Computed values

With HSE06 hybrid DFT, we obtain for Ta4Mo3 [P6/mmm] a cell volume V (Z = 1) of 121.4 Å³. Calculations on RbInO2 [R-3m] with r2SCANh yield a cell volume V (hexagonal axes, Z = 3) of 184.3 Å³ and a volume per atom of 15.36 Å³. Calculations on Na3MnS4 [P-421c] with r2SCAN meta-GGA yield a cell volume V of 342.4 Å³ and a number of formula units Z of 2. With PBE+D3(BJ), we obtain for ZrPtS4 [P2/m] a cell volume V (Z = 1) of 118.1 Å³. Calculations on B2 LaZn with PET-OMat-S (machine-learned potential) yield a cell volume V (2 atoms) of 53.13 Å³. Calculations on Eu4IrTl [F-43m] with PBE+U yield a cell volume V (96 atoms) of 3160 Å³. With DFT (PBEsol), we obtain for NbRuIrMo [Pmmm] a cell volume V of 59.80 Å³ and a number of atoms in the cell of 4. With rigid-ion Morse (force field), we obtain for Mg4TiSiO8 [P3m1] a cell volume V (Z = 1) of 158.4 Å³. With DFT-LDA, we obtain for NOCl [Pnma] a cell volume V (12 atoms) of 188.3 Å³ and a volume per atom of 15.69 Å³. Calculations on LaOs2Zn2C [P4/mmm] with HSE06 hybrid DFT yield a cell volume V (6 atoms) of 95.39 Å³ and a volume per atom of 15.90 Å³. With r2SCANh, we obtain for BaSrCaP2 [P2_1/m] a cell volume V (Z = 2) of 326.3 Å³ and a volume per atom of 32.63 Å³. Calculations on La2Bi2In2O [I4/mmm] with DFT (PBEsol) yield a cell volume V of 396.3 Å³, a number of atoms in the cell of 14 and a volume per atom of 28.31 Å³. Calculations on Hf2GaSb3 [P-4m2] with vdW-DF3-opt2 yield a cell volume V of 132.5 Å³, a number of atoms in the cell of 6 and a volume per atom of 22.09 Å³. With GAM, we obtain for kesterite Cu2ZnSnSe4 a cell volume V (Z = 2) of 408.7 Å³. With r2SCAN meta-GGA, we obtain for PbUO4 [Pbcm] a cell volume V of 367.7 Å³, a number of formula units Z of 4 and a volume per atom of 15.32 Å³. With r2SCAN+rVV10, we obtain for Te2Se [P3m1] a cell volume V of 90.75 Å³ and a number of formula units Z of 1. Calculations on Pb3WO6 [C2/m] with HSEsol yield a cell volume V of 302.0 Å³ and a number of atoms in the cell of 20. With r2SCAN meta-GGA, we obtain for Sc2O3 [C2/m] a cell volume V (Z = 4) of 240.5 Å³ and a volume per atom of 12.03 Å³. With r2SCAN meta-GGA, we obtain for CdAs2O6 [P-31m] a cell volume V (9 atoms) of 99.72 Å³ and a volume per atom of 11.08 Å³. Calculations on Cu2ZnGeS2Se2 [P1] with PET-OMAD-S (machine-learned potential) yield a cell volume V (Z = 1) of 157.5 Å³ and a volume per atom of 19.68 Å³. With HSE06 hybrid DFT, we obtain for BaMgBi2O5 [Immm] a cell volume V of 266.9 Å³, a number of formula units Z of 2 and a volume per atom of 14.83 Å³. Calculations on SrCaS2 [I4_1/amd] with vdW-DF-C09 yield a cell volume V of 396.7 Å³ and a number of formula units Z of 4. With SevenNet-l3i5 (machine-learned potential), we obtain for Ba2AgAuO4 [C2/m] a cell volume V (Z = 2) of 302.0 Å³. With HSE06 hybrid DFT, we obtain for CdZn3Se4 [I-42m] a cell volume V of 391.8 Å³, a number of atoms in the cell of 16 and a volume per atom of 24.49 Å³. With r2SCAN meta-GGA, we obtain for CsHgInF6 [P312] a cell volume V (Z = 1) of 193.5 Å³ and a volume per atom of 21.49 Å³. Calculations on Au2CdSiSe3Te [Cm] with DFT (PBEsol) yield a cell volume V (16 atoms) of 408.8 Å³ and a volume per atom of 25.55 Å³. With r2SCAN+rVV10, we obtain for Ni(H2PO2)2·6H2O [C2/c] a cell volume V (116 atoms) of 993.0 Å³ and a volume per atom of 8.560 Å³. With DFT (PBEsol), we obtain for PtNiGe [P4/nmm] a cell volume V of 80.47 Å³, a number of atoms in the cell of 6 and a volume per atom of 13.41 Å³. Calculations on RbBrF6 [R-3] with r2SCAN meta-GGA yield a cell volume V (hexagonal axes, Z = 3) of 383.0 Å³. With r2SCAN meta-GGA, we obtain for NaGeH3 [Pnma] a cell volume V of 262.4 Å³, a number of atoms in the cell of 20 and a volume per atom of 13.12 Å³. With DFT (PBE), we obtain for ReB [Pmma] a cell volume V of 43.12 Å³ and a number of atoms in the cell of 4. With rigid-ion Morse (force field), we obtain for melilite-type Ba2MgGe2O7 a cell volume V (Z = 2) of 405.9 Å³.